Computed values

HSE06, on the structure from r2SCAN+U gives Cr2O3 (Pbca) an ε_∞ (HSE06) of 5.37. When Cr2O3 (R-3c) is measured, the electronic permittivity is 6.5 (from n squared).